- cation-ordered rock-salt Li₃NbO₄, chlorine-for-oxygen substitution (ClO), 24g site at (0.12, 0.12, 0.64): HSE06 E_ZPL (hole capture, initial charge 0) 4.38 eV, Franck-Condon shift dFC for capture of a hole by a center of charge 0 1.17 eV, mean energy of the phonons coupled to hole capture by a centre of charge 0 75 meV, lower bound on the Huang–Rhys factor S for hole capture in charge state 0 15.6, classical hole capture barrier (q = 0) 2.19 eV, vertical emission energy for radiative hole capture by the 0 state 3.21 eV
- orthorhombic Al₂Mo₃O₁₂, carbon-for-oxygen substitution (CO), 8d site (0.02, 0.18, 0.42): r²SCAN with HSE06 band edges (remark: further charges may be stable) ZPL energy for electron capture by the +2 charge state 3.31 eV, lattice relaxation energy for electron capture by the +2 charge state 0.96 eV, average phonon energy ⟨ħω⟩ for electron trapping at a defect of charge +2 86 meV, lower bound on the Huang–Rhys factor S for electron capture in charge state +2 11.1, classical nonradiative multiphonon (NMP) barrier for electron capture in charge state +2 1.45 eV, Eem (radiative e⁻ capture, initial charge +2) 2.35 eV
- trigonal ZnS (space group P3m1), copper-for-zinc substitution (CuZn), Wyck. 1b, frac. coords. 1/3 2/3 0.75: r²SCAN with HSE06 band edges (remark: further charges may be stable) ZPL energy for electron capture by the 0 charge state 2.19 eV, lattice relaxation energy for electron capture by the 0 charge state 0.23 eV, average phonon energy ⟨ħω⟩ for electron trapping at a defect of charge 0 34 meV, lower bound on the Huang–Rhys factor S for electron capture in charge state 0 6.7, classical nonradiative multiphonon (NMP) barrier for electron capture in charge state 0 4.23 eV, Eem (radiative e⁻ capture, initial charge 0) 1.96 eV
- orthorhombic ZnSiN₂ (space group Pna2₁), nitrogen vacancy (VN), 4a site at (0.11, 0.15, 0.41): HSE06 (remark: further charges may be stable) E_ZPL (hole capture, initial charge 0) 3.65 eV, Franck-Condon shift dFC for capture of a hole by a center of charge 0 0.84 eV, mean energy of the phonons coupled to hole capture by a centre of charge 0 62 meV, lower bound on the Huang–Rhys factor S for hole capture in charge state 0 13.7, classical hole capture barrier (q = 0) 2.34 eV, vertical emission energy for radiative hole capture by the 0 state 2.81 eV
- K2ZrGe2O7 (space group C2/c), Sb on Ge's site: r²SCAN with HSE06 band edges (remark: further charges may be stable) E_ZPL (hole capture, initial charge -1) 3.64 eV, Franck-Condon shift dFC for capture of a hole by a center of charge -1 1.32 eV, mean energy of the phonons coupled to hole capture by a centre of charge -1 61 meV, lower bound on the Huang–Rhys factor S for hole capture in charge state -1 21.5, classical hole capture barrier (q = -1) 1.03 eV, vertical emission energy for radiative hole capture by the -1 state 2.33 eV
- SrTiN2 (space group P4/nmm), Ti on Sr's site: r²SCAN with HSE06 band edges (remark: further charges may be stable) E_ZPL (hole capture, initial charge +1) 1.61 eV, Franck-Condon shift dFC for capture of a hole by a center of charge +1 0.65 eV, mean energy of the phonons coupled to hole capture by a centre of charge +1 65 meV, vertical emission energy for radiative hole capture by the +1 state 0.96 eV, PL FWHM (300 K, hole capture, initial charge +1) 0.52 eV
- KTP-type KGeO(PO₄), fluorine-for-oxygen substitution (FO), 4a site at (0.23, 0.55, 0.69): r²SCAN with HSE06 band edges E_ZPL (hole capture, initial charge -1) 3.95 eV, Franck-Condon shift dFC for capture of a hole by a center of charge -1 1.95 eV, mean energy of the phonons coupled to hole capture by a centre of charge -1 59 meV, classical hole capture barrier (q = -1) 0.51 eV, vertical emission energy for radiative hole capture by the -1 state 2.00 eV, PL FWHM (300 K, hole capture, initial charge -1) 0.89 eV
- monoclinic Pt₂SnS₆ (space group C2/m), platinum vacancy (VPt): r²SCAN+rVV10 with HSE06 band edges ZPL energy for electron capture by the +1 charge state 1.08 eV, lattice relaxation energy for electron capture by the +1 charge state 0.33 eV, Eem (radiative e⁻ capture, initial charge +1) 0.75 eV, free-to-bound emission linewidth at room temperature (electron capture in charge state +1) 0.32 eV